First-principles data

Q: What does HSE06 with r2SCAN's spin-orbit shift give for monolayer W0.25Mo0.75S2 stacked on monolayer WTe2?
A: The computed band gap of WTe2 is 1.139 eV and the computed band gap of W0.25Mo0.75S2 is 2.064 eV.